Simulation summary

rhombohedral CsPt2Se3 (cesium platinum selenide) (R-3m, No. 166), at 6 GPa / HSE06@PBE / calculated smallest valence-to-conduction band gap at the same k-point 1.514 eV